We ran PBEsol on Mg2SeTe (space group R-3m) (+1% [1-100] uniaxial strain, lateral dimensions fixed) and found that its lowest optical phonon at the zone centre (negative if imaginary) is 73.96 cm⁻¹.
We ran r2SCAN with HSE06 band edges on the point defect Li_{Zn} in Zn4CdSe5 (space group I-4m2) (4e site, x = 0, y = 0, z = 0.39, in the growth limit that most favours the defect) and found that its formation energy with Fermi level at valence band top (charge +1) is 1.30 eV, its formation energy with Fermi level at valence band top (charge 0) is 1.03 eV and its formation energy with Fermi level at valence band top (charge -1) is 1.11 eV.
When Ba2Ge2Te5 (space group Pna21) is calculated with r2SCAN+rVV10, the switching barrier upper bound is 125 meV/atom, the polar well depth upper bound is 11.5 meV/atom and the non-polar reference's energy above the crystal is 11.5 meV/atom.
We ran HSE06 + SOC on electrons in rock-salt rubidium iodide and found that its Seebeck coefficient at 600 K (doping 1e+18 per cm³) is -443 μV/K, its Seebeck coefficient at 600 K (doping 1e+19 per cm³) is -250 μV/K and its Seebeck coefficient at 600 K (doping 1e+20 per cm³) is -91 μV/K.
When IrMn3 (space group P63/mmc) is calculated with r2SCAN, the electrons per atom (filled shells, Mn 3d) is 5.6, the band centre from the Fermi level (filled shells, Mn 3d) is -3.22 eV, the electrons per atom (filled shells, Ir 5d) is 8.3 and the band centre from the Fermi level (filled shells, Ir 5d) is -3.02 eV.
When InLiRb2F6 (space group Fm-3m) is calculated with HSE06, the lattice constant a is 8.463 Å, the density is 4.456 g/cm³ and the mean distance to the nearest neighbour is 2.273 Å.
When RhTi2C (space group R-3m) is calculated with r2SCAN, the electrons per atom (filled shells, Ti 3d) is 2.8, the band centre from the Fermi level (filled shells, Ti 3d) is -2.64 eV, the electrons per atom (filled shells, Rh 4d) is 8.4, the band centre from the Fermi level (filled shells, Rh 4d) is -2.77 eV, the electrons per atom (filled shells, C 2p) is 3.3 and the band centre from the Fermi level (filled shells, C 2p) is -3.53 eV.
When Ru5InSi4 (space group P4/mmm) is calculated with r2SCAN, the wavelength (dip in reflectance) is 720 nm and the reflectance (dip in reflectance) is 40 %.